r²SCAN run on ZnZrSc₂ (space group P4/mmm, no. 123) finished: volume of the unit cell = 84.79 Å³, number of atoms in the cell = 4